Hf2O6SnSr [P4/mmm]
functional: r2SCAN
unit cell volume: 138.3 Å³
number of atoms in the cell: 10

wurtzite magnesium telluride
functional: PBEsol
conventional cell volume (4 atoms): 133.6 Å³

CrHfN3Ti [Imm2]
functional: HSE06
volume of the conventional unit cell: 121.8 Å³
number of atoms in the cell: 12

GaIn2N3 [I4/mmm]
functional: PBEsol
volume of the conventional unit cell: 139.9 Å³
number of atoms in the cell: 12

AgCl6Cs2Tc [Fm-3m]
functional: r2SCAN+rVV10
cell volume V (40 atoms): 1064 Å³

H2Li2NaP [Pmc2_1]
functional: r2SCAN
cell volume: 156.6 Å³
number of atoms in the cell: 12

zinc blende GeSi
functional: vdW-DF-cx
unit cell volume: 176.3 Å³
number of atoms in the cell: 8

Ca2BN2F [Pnma]
functional: r2SCAN
volume of the unit cell (24 atoms): 332.2 Å³
volume per atom: 13.84 Å³

Ba2O6SnTi [P4/mmm]
functional: PBE
unit cell volume: 137.9 Å³
number of atoms in the cell: 10

CuLuSe2 [Pnma]
functional: PBEsol
unit cell volume (16 atoms): 344.4 Å³
volume per atom: 21.52 Å³

rock-salt CaO [Fm-3m]
functional: r2SCAN
unit cell volume (Z = 4): 110.2 Å³
volume per atom: 13.78 Å³

Ge2ZrTiO8 [C222]
functional: PBEsol
volume of the unit cell: 281.3 Å³
number of formula units Z: 2

CuRu8 [I4/mmm]
functional: PBEsol
unit cell volume (18 atoms): 237.9 Å³

I4Te4Zr3 [P3m1]
functional: r2SCAN+D4
cell volume: 393.6 Å³
number of formula units Z: 1
volume per atom: 35.78 Å³

Fe3Ge5La2 [C2/m]
functional: r2SCAN
cell volume: 731.6 Å³
number of atoms in the cell: 40

Sc5O4N2 [Cmcm]
functional: r2SCAN
unit-cell volume (44 atoms): 494.6 Å³
volume per atom: 11.24 Å³

FeNi [P-6m2]
functional: EAM (force field)
cell volume: 21.26 Å³
number of formula units Z: 1
volume per atom: 10.63 Å³

TaW5 [Cmmm]
functional: r2SCAN+D3(BJ)
conventional cell volume: 192.1 Å³
number of formula units Z: 2

BaCu2GeS4 [P3_121]
functional: r2SCAN+rVV10
conventional cell volume: 511.2 Å³
number of atoms in the cell: 24
volume per atom: 21.30 Å³

AsGa2S3Sc [Cm]
functional: r2SCAN+D3(BJ)-ATM
cell volume: 337.8 Å³
number of formula units Z: 2
volume per atom: 24.13 Å³

L12 Ni3Pt [Pm-3m]
functional: r2SCAN+rVV10
cell volume V: 47.19 Å³
number of atoms in the cell: 4

Al2As5Ga3 [I-4m2]
functional: SevenNet-l3i5 (machine-learned potential)
cell volume V: 475.5 Å³
number of atoms in the cell: 20

Bi2O12Re3 [P-3m1]
functional: r2SCAN
unit cell volume (Z = 1): 292.9 Å³

GaNNb3 [Cmcm]
functional: r2SCAN
unit cell volume (20 atoms): 290.2 Å³

AgBrCaI5 [P1]
functional: PET-OMAD-S (machine-learned potential)
volume of the unit cell (Z = 1): 292.6 Å³

Be2TeZr2 [R-3m]
functional: rev-vdW-DF2
cell volume (hexagonal axes, 15 atoms): 265.5 Å³
volume per atom: 17.70 Å³

Ba2Cl2La2OS3 [Pm]
functional: PBEsol
cell volume V: 320.2 Å³
number of formula units Z: 1

ε-hafnium(II) hydride [I4/mmm]
functional: SevenNet-l3i5 (machine-learned potential)
unit cell volume (6 atoms): 52.09 Å³
volume per atom: 8.682 Å³

CaO6PbTi2 [Cmcm]
functional: PBE
unit cell volume: 480.8 Å³
number of atoms in the cell: 40
volume per atom: 12.02 Å³

CdSnTb [P6_3/mmc]
functional: r2SCAN
cell volume V (12 atoms): 307.3 Å³
volume per atom: 25.61 Å³

VCl3 (vanadium trichloride) [R-3]
functional: HSE06+D3
unit cell volume (hexagonal axes, 24 atoms): 541.0 Å³

AgCl7Cs2 [I4/mmm]
functional: PET-MAD-S 1.6+D3(BJ) (machine-learned potential)
unit-cell volume: 612.6 Å³
number of atoms in the cell: 20